First-principles data

orthorhombic strontium orthoplumbate (Sr2PbO4) [Pbam] by DFT-HSE06 -> HSE06 conduction-band complexity factor 1, smallest principal electron effective mass (HSE06) 0.32 m0, maximum eigenvalue of the electron effective mass tensor at the HSE06 level 0.46 m0, minimum vertical separation between the two lowest conduction bands near the CBM (HSE06) 1.14 eV, assured electron Fermi-surface complexity factor Nv*K* at the HSE06 level 1, assured m*_DOS,e (HSE06) 0.40 m0
tetragonal CaLaNi [I4mm] by LDA (VWN) (remark: doubtful) -> mean Fermi speed 2.639 10⁵ m/s
trigonal Mg2VI6 [P-31m] by r2SCAN+U+rVV10 -> 1L electron affinity 2.88 eV, overall nucleus-to-nucleus thickness of the 2D sheet 3.31 angstrom, monolayer strain on release from the crystal 0.0 %, repeat distance per layer in the bulk 6.84 angstrom, minimum interatomic separation between neighbouring layers 4.25 angstrom
PrSn2 [Cmmm] by DFT-r2SCAN -> G 30.5 GPa, Young's modulus E 77.4 GPa, transverse contraction ratio 0.27, crystallographic density Dx 7.31 g/cm3, bulk modulus 52.5 GPa, universal anisotropic index 0.91
orthorhombic ZnGeSb2(110) [Pna2_1] by r2SCAN+rVV10 (remark: perhaps lowered by a distortion) -> specific surface energy 0.6 J/m²
tetragonal ScMgZrZn [P4mm] by DFT-r2SCAN -> interband contribution to ε2 at 3 eV 11, interband contribution to ε2 at 5 eV 5.3
monoclinic strontium dialuminate (SrAl4O7) [C2/c], (001) biaxial strain, ε∥ = +2%, ε⊥ = 0 by rigid-ion Morse (force field) -> strain energy per atom 7.499 meV/atom, ⟨σ∥⟩ (tension positive) 4.566 GPa
Ti4MnPd [P4/mmm] by DFT-r2SCAN -> formation enthalpy -0.2 eV per atom